{"formula": "MgGe2Bi2", "sg": "P3", "xc": "r2SCAN+rVV10", "net moment [μB per atom]": 0.00}
{"formula": "orthorhombic MnVF₄", "sg": "#65", "xc": "r2SCAN+U", "net moment [μB per atom]": 0.33}
{"formula": "orthorhombic Lu₃CuO₅", "sg": "#62", "xc": "DFT (r2SCAN)", "net moment [μB per atom]": 0.00}
{"formula": "FePb4", "sg": "P4/mcc", "case": "on the lattice of FeSn4", "xc": "PBEsol+SOC", "net moment [μB per atom]": 0.22}